DFT results

Compound  Symmetry  System  Theory  c-axis lattice thermal conductivity at 300 K (BTE, PBEsol) [W/m·K]
rhombohedral zinc beryllium selenide ZnBe$_{3}$Se$_{4}$  R3m  temperature: 300  DFT-PBEsol  16.83
MgHgTe2  I-42d  temperature: 300  DFT-PBEsol  0.91